{"formula": "triclinic SrIn2WTe6", "sg": "P1, #1", "xc": "r2SCAN", "unit cell volume [Å³]": 1411, "number of formula units Z": 4}
{"formula": "Fe", "sg": "Fm-3m", "xc": "r2SCAN", "remark": "doubtful", "unit cell volume [Å³]": 39.74, "number of atoms in the cell": 4, "volume per atom [Å³]": 9.934}
{"formula": "tetragonal Zr2HfGeO8", "sg": "I-4, #82", "xc": "r2SCAN", "unit cell volume (24 atoms) [Å³]": 261.9, "volume per atom [Å³]": 10.91}
{"formula": "hexagonal Ca3Sn", "sg": "P63/mmc, #194", "xc": "SevenNet-l3i5 (machine-learned potential)", "unit cell volume [Å³]": 253.9, "number of atoms in the cell": 8}
{"formula": "KC8Br", "sg": "Cmmm", "xc": "r2SCAN+rVV10", "unit cell volume (Z = 2) [Å³]": 286.0, "volume per atom [Å³]": 14.30}
{"formula": "trigonal WReS3Te", "sg": "P3m1, #156", "xc": "PBE+D3(BJ)", "unit cell volume [Å³]": 111.7, "number of formula units Z": 1}
{"formula": "trigonal BAl2P3", "sg": "P3m1, #156", "xc": "MACE-MPA-0 (machine-learned potential)", "unit cell volume (6 atoms) [Å³]": 107.1, "volume per atom [Å³]": 17.85}
{"formula": "K2ThBr6", "sg": "P-31m", "xc": "r2SCAN+D3(BJ)", "unit cell volume (9 atoms) [Å³]": 358.2}
{"formula": "Ruddlesden-Popper Ba2ZrO4", "xc": "HSE06", "unit cell volume (Z = 2) [Å³]": 235.3}
{"formula": "rhombohedral BaSrZnAl", "sg": "R3m, #160", "xc": "MACE-MPA-0 (machine-learned potential)", "remark": "doubtful: it relaxed to a cell whose proportions differ from the given one's by over 8%", "unit cell volume (hexagonal axes) [Å³]": 463.6, "number of atoms in the cell": 12, "volume per atom [Å³]": 38.63}
{"formula": "BaReIrB2", "sg": "I-4m2", "xc": "r2SCAN", "unit cell volume (Z = 2) [Å³]": 185.0}
{"formula": "hexagonal BaPdO3", "sg": "P63/mmc, #194", "xc": "r2SCAN", "unit cell volume (10 atoms) [Å³]": 148.1, "volume per atom [Å³]": 14.81}
{"formula": "tetragonal BaAg2Au4", "sg": "I4/mmm, #139", "xc": "r2SCAN", "unit cell volume (14 atoms) [Å³]": 297.4}
{"formula": "ilmenite CdSnO3", "xc": "SevenNet-l3i5 (machine-learned potential)", "unit cell volume (hexagonal axes) [Å³]": 408.4, "number of atoms in the cell": 30}
{"formula": "In2Ge2ScGaSe6", "sg": "C2", "xc": "HSE06", "unit cell volume (24 atoms) [Å³]": 597.9}
{"formula": "CoSeO3·H2O", "sg": "P21/c", "xc": "r2SCAN+U+rVV10", "unit cell volume [Å³]": 344.3, "number of formula units Z": 4}